- TaTiSi₂ in R3̄m: PBEsol volume of the unit cell (hexagonal axes) 195.1 Å³, number of formula units Z 3
- SbScSe₂Te in R3m: LDA volume of the unit cell (hexagonal axes) 378.7 Å³, number of formula units Z 3, volume per atom 25.25 Å³
- Ag₃Ni in Pm3̄m: PET-OMat-S (machine-learned potential) volume of the unit cell 63.84 Å³, number of atoms in the cell 4
- Ga₉La₄Ge in Amm2: PBEsol volume of the unit cell 605.4 Å³, number of atoms in the cell 28